Calculated properties

| formula | space group | theory | remark | magnetic moment per formula unit [μB] |
|---|---|---|---|---|
| Li2ScSiN3 | C2/m | r2SCAN | - | 0.00 |
| Rb6Ba3P4S16 | P-4 | r2SCAN+rVV10 | - | 0.00 |
| LiTcN2 (lithium technetium nitride) | R3m | r2SCAN | - | 0.00 |
| intermetallic CoCu5Pd3 | Imm2 | LDA | another spin order may be lower | 2.08 |
| TiNb15Co16Ge12Si4 | Pm | r2SCAN | - | 0.00 |
| ThSiS4 | I-42d | r2SCAN | - | 0.00 |
| intermetallic Hf2Ni2Sn | P3m1 | r2SCAN | - | 0.00 |
| ilmenite-type sodium niobate | R-3 | rev-vdW-DF2 | - | 0.00 |
| intermetallic Mg2Ni9Ga8 | P6/mmm | r2SCAN | - | 0.00 |
| HoCuW2O8 (holmium copper tungsten oxide) | P2/c | r2SCAN | 4f moments left out | 0.00 |
| Cr4MoN3 (chromium molybdenum nitride) | P63/mmc | MS1 | not the ground state | 9.29 |
| TmPt7Sb2 | I4/mmm | r2SCAN | 4f moments left out | 0.00 |
| NaLu2Se3 | P63/mmc | r2SCAN | - | 0.00 |
| intermetallic EuCu5In | R-3m | r2SCAN | - | 0.00 |
| Ta2O5 (tantalum pentoxide) | Pnma | r2SCAN | - | 0.00 |
| Os2Si | Pnma | r2SCAN | - | 0.00 |
| ScGaTe2Se | P21/m | r2SCAN+rVV10 | - | 0.00 |
| cubic potassium hexabromorhenate | - | r2SCAN+rVV10 | - | 0.00 |
| Mg2GaSbO6 | R3 | HSE06 | - | 0.00 |
| CoB12C2 | R-3m | PBE | another spin order may be lower | 1.76 |
| PbCrO(BO3) | Pnma | r2SCAN+rVV10 | - | 0.00 |
| Ag12Au4Te7Se | R3 | r2SCAN | - | 0.00 |
| NaAlSiS4 | I-4 | LDA | - | 0.00 |
| NiS2 (nickel disulfide) | P-3m1 | r2SCAN+rVV10 | - | 0.00 |